Calculated properties

[r2SCAN+rVV10] Ba2CoTaSe6 (C2/m): unit-cell volume = 502.4 Å³, number of formula units Z = 2, volume per atom = 25.12 Å³
[PET-OMat-S (machine-learned potential)] cubic HfGa4 (#229): unit cell volume = 242.6 Å³, number of formula units Z = 2, volume per atom = 24.26 Å³